Computed values

* Co3ZnN (Pm-3m): r2SCAN unit cell volume (5 atoms) 51.45 Å³
* palmierite-type Sr3(PO4)2: r2SCAN0 unit cell volume (hexagonal axes) 491.4 Å³, number of atoms in the cell 39
* orthorhombic Mn2Fe3Ga3 (Pmmm, #47): r2SCAN unit-cell volume (Z = 1) 103.6 Å³
* orthorhombic W4BeB4 (Amm2, #38): r2SCAN volume of the conventional unit cell (Z = 4) 362.2 Å³
* tetragonal AgCu2N (P4/mmm, #123): PBEsol volume of the conventional unit cell 60.25 Å³, number of formula units Z 1
* trigonal PbP2O6F2 (P-3, #147): rev-vdW-DF2 unit cell volume 155.4 Å³, number of atoms in the cell 11
* tetragonal YInSc2Te2 (P4mm, #99): HISS+SOC unit-cell volume (6 atoms) 158.8 Å³
* tetragonal CaMnAlIn2 (P4/mmm, #123): PBEsol (remark: not the ground state; doubtful) unit cell volume (Z = 1) 112.7 Å³, volume per atom 22.55 Å³
* orthorhombic CoCl2·2H2O (Immm, #71): r2SCAN unit cell volume (Z = 2) 207.4 Å³
* tetragonal TiCo4Ga3 (I4/mmm, #139): r2SCAN unit cell volume 191.8 Å³, number of atoms in the cell 16
* trigonal ordered In0.5Ga0.5Se0.5Te0.5 (P3m1, #156): LDA volume of the conventional unit cell (8 atoms) 229.3 Å³, volume per atom 28.66 Å³
* body-centered cubic Sn: r2SCAN unit cell volume (2 atoms) 54.12 Å³
* Ag9Al5Cd (R3): r2SCAN unit-cell volume (hexagonal axes, Z = 3) 828.9 Å³
* cubic PtAg3 (Pm-3m, #221): LDA cell volume V 62.44 Å³, number of formula units Z 1
* γ-GeTe (Pnma): r2SCAN+rVV10 unit-cell volume 215.0 Å³, number of atoms in the cell 8, volume per atom 26.88 Å³
* tetragonal SrPd4Al8 (I4/mmm, #139): r2SCAN+rVV10 unit cell volume 425.6 Å³, number of atoms in the cell 26
* K2SeCl4 (I4/mmm): r2SCAN unit cell volume 419.9 Å³, number of atoms in the cell 14
* MnP-type RuP: PBEsol unit-cell volume (8 atoms) 105.2 Å³